Mg3TiPt4 in Pmma, orthorhombic was studied in r2SCAN, where its plasma frequency equals 4.30 eV, its rms Fermi velocity equals 5.51 ×10⁵ m/s, its resistivity times mean free path equals 15.8 ×10⁻¹⁶ Ω m², its lowest plasma frequency equals 3.44 eV, its highest plasma frequency equals 4.83 eV and its resistivity times mean free path along best axis equals 12.4 ×10⁻¹⁶ Ω m².
Within r2SCAN, SrCoNiAs2 in I-4m2, tetragonal is found to have a plasma frequency of 4.19 eV, a rms Fermi velocity of 4.85 ×10⁵ m/s, a resistivity times mean free path of 14.7 ×10⁻¹⁶ Ω m², a lowest plasma frequency of 3.59 eV, a highest plasma frequency of 4.45 eV and a resistivity times mean free path along best axis of 13.1 ×10⁻¹⁶ Ω m².
Within r2SCAN, MgV2Rh9 in P4/mmm, tetragonal is found to have a plasma frequency of 4.86 eV, a rms Fermi velocity of 3.91 ×10⁵ m/s, a resistivity times mean free path of 9.32 ×10⁻¹⁶ Ω m², a lowest plasma frequency of 4.07 eV, a highest plasma frequency of 5.21 eV and a resistivity times mean free path along best axis of 8.01 ×10⁻¹⁶ Ω m².
Within r2SCAN, Ag5Au2 in C2/c, monoclinic is found to have a plasma frequency of 7.52 eV, a rms Fermi velocity of 12.0 ×10⁵ m/s, a resistivity times mean free path of 10.8 ×10⁻¹⁶ Ω m², a lowest plasma frequency of 7.26 eV, a highest plasma frequency of 7.65 eV and a resistivity times mean free path along best axis of 10.3 ×10⁻¹⁶ Ω m².
CeMnSi2 in Cmcm, orthorhombic was studied in r2SCAN, where its plasma frequency equals 1.67 eV, its rms Fermi velocity equals 1.67 ×10⁵ m/s, its resistivity times mean free path equals 32.7 ×10⁻¹⁶ Ω m², its lowest plasma frequency equals 1.38 eV, its highest plasma frequency equals 1.87 eV and its resistivity times mean free path along best axis equals 27.2 ×10⁻¹⁶ Ω m².
Zr2PTe in P6_3/mmc, hexagonal was studied in r2SCAN, where its plasma frequency equals 3.99 eV, its rms Fermi velocity equals 5.92 ×10⁵ m/s, its resistivity times mean free path equals 18.6 ×10⁻¹⁶ Ω m², its lowest plasma frequency equals 2.85 eV, its highest plasma frequency equals 4.46 eV and its resistivity times mean free path along best axis equals 15.1 ×10⁻¹⁶ Ω m².
Within r2SCAN, Ca5In4Ga in P4/mmm is found to have a plasma frequency of 5.93 eV, a rms Fermi velocity of 9.34 ×10⁵ m/s, a resistivity times mean free path of 13.4 ×10⁻¹⁶ Ω m², a lowest plasma frequency of 5.76 eV, a highest plasma frequency of 6.01 eV and a resistivity times mean free path along best axis of 12.9 ×10⁻¹⁶ Ω m².
Y3In4 in R-3, rhombohedral was studied in r2SCAN, where its plasma frequency equals 2.69 eV, its rms Fermi velocity equals 3.29 ×10⁵ m/s, its resistivity times mean free path equals 23.9 ×10⁻¹⁶ Ω m², its lowest plasma frequency equals 2.51 eV, its highest plasma frequency equals 3.02 eV and its resistivity times mean free path along best axis equals 19.2 ×10⁻¹⁶ Ω m².
IrPtZn4Si2 in P-6m2, hexagonal was studied in r2SCAN, where its plasma frequency equals 5.17 eV, its rms Fermi velocity equals 10.4 ×10⁵ m/s, its resistivity times mean free path equals 21.1 ×10⁻¹⁶ Ω m², its lowest plasma frequency equals 1.67 eV, its highest plasma frequency equals 6.22 eV and its resistivity times mean free path along best axis equals 14.8 ×10⁻¹⁶ Ω m².
Within r2SCAN, AgIn4F12 in I4/mmm, tetragonal is found to have a plasma frequency of 2.64 eV, a rms Fermi velocity of 7.72 ×10⁵ m/s, a resistivity times mean free path of 54.4 ×10⁻¹⁶ Ω m², a lowest plasma frequency of 2.61 eV, a highest plasma frequency of 2.70 eV and a resistivity times mean free path along best axis of 52.8 ×10⁻¹⁶ Ω m².
MnNi2Pd in P4/mmm was studied in r2SCAN, where its plasma frequency equals 5.96 eV, its rms Fermi velocity equals 5.98 ×10⁵ m/s, its resistivity times mean free path equals 9.77 ×10⁻¹⁶ Ω m², its lowest plasma frequency equals 5.83 eV, its highest plasma frequency equals 6.02 eV and its resistivity times mean free path along best axis equals 9.58 ×10⁻¹⁶ Ω m².
Sc6Pd2S in P2_1/c, monoclinic was studied in r2SCAN, where its plasma frequency equals 1.58 eV, its rms Fermi velocity equals 1.45 ×10⁵ m/s, its resistivity times mean free path equals 31.5 ×10⁻¹⁶ Ω m², its lowest plasma frequency equals 1.41 eV, its highest plasma frequency equals 1.71 eV and its resistivity times mean free path along best axis equals 27.5 ×10⁻¹⁶ Ω m².
Y2TaNi9 in P4/mmm, tetragonal was studied in r2SCAN, where its plasma frequency equals 3.05 eV, its rms Fermi velocity equals 4.90 ×10⁵ m/s, its resistivity times mean free path equals 29.0 ×10⁻¹⁶ Ω m², its lowest plasma frequency equals 2.83 eV, its highest plasma frequency equals 3.15 eV and its resistivity times mean free path along best axis equals 25.6 ×10⁻¹⁶ Ω m².
Within r2SCAN, Y3ScIn2 in Cmmm, orthorhombic is found to have a plasma frequency of 2.37 eV, a rms Fermi velocity of 2.86 ×10⁵ m/s, a resistivity times mean free path of 26.0 ×10⁻¹⁶ Ω m², a lowest plasma frequency of 2.05 eV, a highest plasma frequency of 2.58 eV and a resistivity times mean free path along best axis of 22.7 ×10⁻¹⁶ Ω m².
Within r2SCAN, Pd3Cu4Ag in I4/mmm, tetragonal is found to have a plasma frequency of 5.57 eV, a rms Fermi velocity of 8.39 ×10⁵ m/s, a resistivity times mean free path of 13.6 ×10⁻¹⁶ Ω m², a lowest plasma frequency of 5.51 eV, a highest plasma frequency of 5.70 eV and a resistivity times mean free path along best axis of 12.9 ×10⁻¹⁶ Ω m².
Ti8Al4C3O in P-3m1 was studied in r2SCAN, where its plasma frequency equals 3.30 eV, its rms Fermi velocity equals 4.03 ×10⁵ m/s, its resistivity times mean free path equals 19.2 ×10⁻¹⁶ Ω m², its lowest plasma frequency equals 1.00 eV, its highest plasma frequency equals 3.97 eV and its resistivity times mean free path along best axis equals 13.3 ×10⁻¹⁶ Ω m².
Pd8InSb2 in Cm, monoclinic was studied in r2SCAN, where its plasma frequency equals 3.91 eV, its rms Fermi velocity equals 5.14 ×10⁵ m/s, its resistivity times mean free path equals 17.4 ×10⁻¹⁶ Ω m², its lowest plasma frequency equals 3.34 eV, its highest plasma frequency equals 4.81 eV and its resistivity times mean free path along best axis equals 12.3 ×10⁻¹⁶ Ω m².
Sr2PdGa3 in Pmm2, orthorhombic was studied in r2SCAN, where its plasma frequency equals 4.21 eV, its rms Fermi velocity equals 5.46 ×10⁵ m/s, its resistivity times mean free path equals 17.5 ×10⁻¹⁶ Ω m², its lowest plasma frequency equals 3.43 eV, its highest plasma frequency equals 4.66 eV and its resistivity times mean free path along best axis equals 16.6 ×10⁻¹⁶ Ω m².
Within r2SCAN, ordered Sc3GeTe0.5S1.5 in C2/m, monoclinic is found to have a plasma frequency of 3.28 eV, a rms Fermi velocity of 5.27 ×10⁵ m/s, a resistivity times mean free path of 25.2 ×10⁻¹⁶ Ω m², a lowest plasma frequency of 2.58 eV, a highest plasma frequency of 3.59 eV and a resistivity times mean free path along best axis of 20.1 ×10⁻¹⁶ Ω m².
Within r2SCAN, Pt3Sb in I4/mmm, tetragonal is found to have a plasma frequency of 2.08 eV, a rms Fermi velocity of 4.61 ×10⁵ m/s, a resistivity times mean free path of 53.5 ×10⁻¹⁶ Ω m², a lowest plasma frequency of 1.12 eV, a highest plasma frequency of 2.42 eV and a resistivity times mean free path along best axis of 39.9 ×10⁻¹⁶ Ω m².
Within r2SCAN, Ca5YZn6 in Cmmm, orthorhombic is found to have a plasma frequency of 4.67 eV, a rms Fermi velocity of 5.80 ×10⁵ m/s, a resistivity times mean free path of 14.1 ×10⁻¹⁶ Ω m², a lowest plasma frequency of 4.36 eV, a highest plasma frequency of 4.89 eV and a resistivity times mean free path along best axis of 13.1 ×10⁻¹⁶ Ω m².
CaRhBi in Pnma, orthorhombic was studied in r2SCAN, where its plasma frequency equals 3.46 eV, its rms Fermi velocity equals 4.55 ×10⁵ m/s, its resistivity times mean free path equals 20.0 ×10⁻¹⁶ Ω m², its lowest plasma frequency equals 3.06 eV, its highest plasma frequency equals 3.82 eV and its resistivity times mean free path along best axis equals 16.0 ×10⁻¹⁶ Ω m².
Within r2SCAN, Ca2Rh5Ga4 in Fmmm, orthorhombic is found to have a plasma frequency of 2.98 eV, a rms Fermi velocity of 3.31 ×10⁵ m/s, a resistivity times mean free path of 20.9 ×10⁻¹⁶ Ω m², a lowest plasma frequency of 2.09 eV, a highest plasma frequency of 3.99 eV and a resistivity times mean free path along best axis of 13.2 ×10⁻¹⁶ Ω m².
Within r2SCAN, Sr2PdPt4Sn3 in P-4m2, tetragonal is found to have a plasma frequency of 4.28 eV, a rms Fermi velocity of 5.61 ×10⁵ m/s, a resistivity times mean free path of 15.5 ×10⁻¹⁶ Ω m², a lowest plasma frequency of 3.40 eV, a highest plasma frequency of 4.66 eV and a resistivity times mean free path along best axis of 13.0 ×10⁻¹⁶ Ω m².